TaPt8 in I4/mmm; DFT (PBEsol); cell volume V (Z = 2): 272.8 Å³; volume per atom: 15.16 Å³
Pt2BiSb3 in R-3; r2SCAN meta-GGA; volume of the conventional unit cell (hexagonal axes, 36 atoms): 851.4 Å³
NaCd4P3 in R-3m; r2SCAN meta-GGA; cell volume (hexagonal axes, Z = 3): 547.2 Å³
CdHgZr2S6 in R32; DFT-LDA; cell volume (hexagonal axes): 644.9 Å³; number of formula units Z: 3; volume per atom: 21.50 Å³
Mg2HgN2 in I4/mmm; PET-OMat-S (machine-learned potential); cell volume (Z = 2): 132.9 Å³
Li2W4O8I3Br7 in P-1; r2SCAN meta-GGA; conventional cell volume: 1178 Å³; number of atoms in the cell: 48
AlBiO3 in C2/m; MACE-MPA-0 (machine-learned potential); cell volume (Z = 4): 253.5 Å³
ScAsO4 in I41/a; mBEEF; unit cell volume (24 atoms): 253.4 Å³